Within HSE06 hybrid DFT, MgBeSe2 in Cm is found to have a computed direct band gap of 3.88 eV and a computed SOC-corrected band gap of 3.63 eV.
Within HSE06 hybrid DFT, strontium calcium orthosilicate in P21/m is found to have a computed direct band gap of 6.34 eV and a computed SOC-corrected band gap of 6.34 eV.
CuF4Pd in P21/c was studied in r2SCAN meta-GGA, where its computed direct band gap equals 0.71 eV.
Within HSE06 hybrid DFT, SrMnO2 in Cmc21 is found to have a computed direct band gap of 2.93 eV.